Simulation summary

When BaYAgTeSe<sub>2</sub> [Cmcm] is calculated with r2SCAN+rVV10 (remark: elastically unstable), the elastic stiffness constant C<sub>44</sub> is -16.9 GPa, the elastic stiffness constant C<sub>55</sub> is 24.2 GPa and the elastic stiffness constant C<sub>66</sub> is 35.1 GPa.
We ran r2SCAN on Y<sub>3</sub>Cu<sub>8</sub>Al<sub>3</sub> [Immm] and found that its E<sub>f</sub> is -0.32 eV/atom.
When Ti2NbPtN [P4/mmm] is calculated with r2SCAN, the 2p-projected electron count per N site in the occupied bands is 4.1 and the N 2p-band center vs. E<sub>F</sub> (occupied states) is -5.78 eV.
When Nb<sub>4</sub>GaC<sub>2</sub> [R-3m] is calculated with r2SCAN, the volume-specific absorption cross-section σ<sub>abs</sub>/V of a small sphere in H₂O (400–700 nm) is 12 μm²/μm³ and the volume-specific absorption cross-section σ<sub>abs</sub>/V of a small sphere in H₂O (700–1350 nm) is 5.0 μm²/μm³.